First-principles data

La$_{3}$Ag$_{2}$Zn in P4/mmm was studied in r2SCAN meta-GGA, where its ΔE$_{hull}$ equals 2 meV atom⁻¹, its cohesive energy equals 3.46 eV atom⁻¹, its density of states at the Fermi energy equals 0.78 per eV per atom, its unenhanced Sommerfeld coefficient γ equals 11.04 mJ/(mol K²) and its mass density equals 7.08 g cm⁻³. Within r2SCAN+rVV10, Ga2TeS2 in I41md is found to have a vibrational contribution to the entropy at 50 K of 24.5 J/(mol K), a vibrational contribution to the entropy at 100 K of 61.0 J/(mol K), a vibrational contribution to the entropy at 200 K of 121.0 J/(mol K), a vibrational contribution to the entropy at 298 K of 164.5 J/(mol K), a vibrational contribution to the entropy at 600 K of 247.0 J/(mol K) and a vibrational contribution to the entropy at 1000 K of 309.5 J/(mol K). BiRh$_{2}$O$_{5}$ in Pnma was studied in r2SCAN meta-GGA, where its ΔE$_{hull}$ equals 0.0 meV atom⁻¹, its cohesive energy equals 4.49 eV atom⁻¹, its density of states at the Fermi energy equals 0.34 per eV per atom, its unenhanced Sommerfeld coefficient γ equals 6.48 mJ/(mol K²), its mass density equals 8.94 g cm⁻³ and its ΔH$_{f}$ (incl. SOC) equals -1.011 eV atom⁻¹. A (100) slab of Ti$_{4}$Co in I4/m (3.5 Å film) was studied in PBEsol+DMFT, where its electronic specific heat coefficient C$_{el}$/T equals 21.060 mJ/(mol K²). Within r2SCAN+rVV10, La$_{8}$GeSe$_{4}$S$_{3}$ in R-3m is found to have a ΔE$_{hull}$ of 9 meV atom⁻¹, a cohesive energy of 5.84 eV atom⁻¹, a density of states at the Fermi energy of 0.47 per eV per atom, an unenhanced Sommerfeld coefficient γ of 17.8 mJ/(mol K²) and a mass density of 6.04 g cm⁻³. RuSn2 in I4/mcm was studied in PBEsol+DMFT, where its electronic specific heat coefficient C$_{el}$/T equals 5.307 mJ/(mol K²). Within r2SCAN meta-GGA, PrPtGa in Pnma (remark: 4f levels left out) is found to have a ΔE$_{hull}$ of 0.0 meV atom⁻¹, a density of states at the Fermi energy of 0.54 per eV per atom, an unenhanced Sommerfeld coefficient γ of 3.84 mJ/(mol K²), a mass density of 10.64 g cm⁻³ and a ΔH$_{f}$ (incl. SOC) of -1.087 eV atom⁻¹. Within DFT (PBEsol), CoSnSb in F-43m is found to have a lowest optical phonon frequency at Γ (imaginary shown as negative) of 158.6 cm⁻¹, a mean linear expansion coefficient α at 300 K of 13.68 10⁻⁶/K, a Grüneisen parameter at 300 K of 2.126, a heat capacity at 300 K under constant pressure of 75.00 J/(mol K) and an entropy at 298.15 K of 113.49 J/(mol K).